First-principles data

crystal, theory, remark, result
NiAl(110) on NaCl(001) (rock salt structure), r²SCAN+rVV10, -, spacing 3.43 Å
Pd(111) deposited on BeAl2O4(100), r²SCAN+rVV10, -, spacing 1.97 Å
Ag(111) deposited on YTaO4(−111), r²SCAN+rVV10, -, spacing 2.33 Å
TiAl(101) deposited on LaAlO3(10−10), r²SCAN+rVV10, -, spacing 1.34 Å
Ag(111) deposited on Hf-ended SrHfO3(101), r²SCAN+rVV10, -, spacing 2.31 Å
Y(0001) deposited on IrO2(110), r²SCAN+rVV10, -, spacing 0.89 Å
Os(0001) deposited on HfGeO4(001), r²SCAN+rVV10, -, spacing 1.93 Å
monolayer GeS contacted by TaN(100), r²SCAN+rVV10, the sheet didn't stay whole, spacing 2.65 Å; work function of the contact 3.14 eV; change of vacuum level on adding the sheet 0.810 eV
Fe(110) on TaSi2(10−11) (C40 structure), r²SCAN+rVV10, -, spacing 0.92 Å
Hf(0001) on La2O3(0001) (A-type sesquioxide structure), r²SCAN+rVV10, -, spacing 1.23 Å
Pt(001) deposited on corundum-structured Ga2O3(0001), r²SCAN+rVV10, -, spacing 1.93 Å